Computed values

Formula, Space group, Method, Result
LaPdAgSi₂, I-4m2, DFT (r2SCAN), bare conduction-electron plasma energy Ep 5.17 eV; lowest bare plasma energy over all polarisations 4.73 eV; ħω of the lowest plasmon 14.10 eV; solar absorptance at zero transmittance 46 %; VLT (10 nm film) 34 %; spectral width of the hyperbolic regime 0.00 eV
TaRu₂Zn, P4/mmm, DFT (r2SCAN), Ta-5d N(EF) per eV per Ta atom 0.36; Ru-4d N(EF) per eV per Ru atom 0.60; Zn-3d N(EF) per eV per Zn atom 0.023
ordered InSb₀.₇₅As₀.₂₅, P-43m, r2SCAN+rVV10, mean linear thermal expansivity at 100 K 2.8 ppm/K; mean linear thermal expansivity at 200 K 4.8 ppm/K; mean linear thermal expansivity at 300 K 5.3 ppm/K; mean linear thermal expansivity at 400 K 5.5 ppm/K; mean linear thermal expansivity at 500 K 5.6 ppm/K; mean linear thermal expansivity at 700 K 5.6 ppm/K
Hg2CdSeS2, Cmc21, DFT (r2SCAN), atomic volume 26.9 Å³/atom